{"compound": "Cu2O(NO3)F", "space_group": "Fdd2", "system": "element: Cu", "method": "r²SCAN+U+V", "mean U by linear response in r2SCAN [eV]": 6.87, "mean V to the ligands by linear response in r2SCAN [eV]": 0.92}
{"compound": "α-FeSi2 on Si(110), with segregated B", "method": "r²SCAN with HSE06 band edges", "remark": "this method failed its lab check", "electron barrier [eV]": 0.90, "hole barrier [eV]": 0.22}
{"compound": "RhAuBi6", "space_group": "C2/m", "method": "r²SCAN+rVV10", "mean Bader charge (Rh) [e]": -0.59, "mean Bader charge (Au) [e]": -0.67, "mean Bader charge (Bi) [e]": 0.21}
{"compound": "Cs2K2CdSb2", "space_group": "R-3m", "method": "r²SCAN+rVV10", "nearest neighbours (Cd–Sb) [Å]": 2.65, "nearest neighbours (K–Sb) [Å]": 3.70, "nearest neighbours (Cs–Sb) [Å]": 3.83}